DFT results

r²SCAN predicts that InAgSiS₄ (I4̄) has a single-axis rms displacement u_rms (Ag, 298 K) of 0.165 Å, a single-axis rms displacement u_rms (In, 298 K) of 0.117 Å, a single-axis rms displacement u_rms (Si, 298 K) of 0.107 Å and a single-axis rms displacement u_rms (S, 298 K) of 0.125 Å.
r²SCAN gives CuPt-ordered GaInP₂ (temp. 300 K) a 50% thermal conductivity accumulation frequency of 60 1/cm and a 90% thermal conductivity accumulation frequency of 99 1/cm.
r²SCAN+rVV10 shifted to the HSE06 gap gives Cs2SnTeS2 (C2/m) a calculated excess of the optical onset over the energy gap of 0.33 eV, a direct absorption onset at α = 10 μm⁻¹ of 3.12 eV, a direct contribution to the absorption coefficient at 589 nm of 0.00 per μm and a η_max of an ideal 0.5 μm thick solar cell (direct transitions only) of 5.8 %.
r²SCAN with HSE06 band edges predicts that the Li self-interstitial in LiAsF₆ (lithium hexafluoroarsenate) (R3̄) (remark: further charges may be stable) has an E(+1/0) - E_VBM of 6.42 eV and an E_CBM - E(+1/0) of 1.95 eV.
r²SCAN gives CuRh₂Ni (I4̄m2) a volume per atom of 12 Å3/atom.
r²SCAN+U gives CoSnP₂O₈ (P2₁/m) an energy above the hull (EAH) of 34 meV/atom, a crystal density of 4.28 g cm⁻³ and a formation energy per atom including spin-orbit coupling of -2.166 eV per atom.
GGA-PBEsol predicts that FeZrTe (F-43m) has an enthalpy of formation of -0.6 eV per atom.
r²SCAN gives AlGa₃Sb₄ (Cm) a crystal density of 5.167 g cm⁻³, an average distance from each atom to its closest neighbor of 2.657 Å, a unit-cell parameter a of 16.14 Å, a unit-cell parameter b of 4.335 Å, a cell parameter along the c axis of 7.502 Å and an interaxial angle β in the conventional cell of 117.7 deg.